formula	symmetry	method	remark	result
Cs₃SbO₄	Imm2	r2SCAN	doubtful: two programs disagree under PBEsol	unit cell volume (16 atoms) 423.2 Å³
BaMgAg₂Au₄	R3̄m	r2SCAN	-	unit cell volume (hexagonal axes) 530.4 Å³; number of formula units Z 3
Sn₄N₅	C2/m	PBEsol	-	unit cell volume 246.0 Å³; number of atoms in the cell 18; volume per atom 13.67 Å³
NbW2Mo3Co7	R3m	r2SCAN	-	unit cell volume (hexagonal axes, 39 atoms) 506.6 Å³
BaYCuS₃	Cmcm	r2SCAN+rVV10	-	unit cell volume (Z = 4) 546.5 Å³
Cd₂Hg₃S₃Se₂	R3m	PBEsol	-	unit cell volume (hexagonal axes) 798.3 Å³; number of formula units Z 3
ScYAl₂N₄	P4/mmm	SCAN	-	unit cell volume 88.63 Å³; number of formula units Z 1; volume per atom 11.08 Å³
KLaSn₂O₆	P4/mmm	r2SCAN	-	unit cell volume (Z = 1) 134.3 Å³
AlInO₃	R3c	MACE-MPA-0 (machine-learned potential)	-	unit cell volume (hexagonal axes) 316.6 Å³; number of formula units Z 6; volume per atom 10.55 Å³
TlOF	Pmn2₁	HSE06	-	unit cell volume (6 atoms) 91.44 Å³
AuCu₂Zn	I4̄m2	HSEsol	-	unit cell volume (8 atoms) 107.3 Å³
WCr2B3	Amm2	SevenNet-0 (machine-learned potential)	-	unit cell volume (Z = 4) 220.1 Å³